Calculated properties

Q: What does MACE-MPA-0 (machine-learned potential) give for CsAg2P (No. 141) (remark: doubtful: it relaxed to a cell whose proportions differ from the given one's by over 8%)?
A: The atomic volume is 38.4 Å3/atom.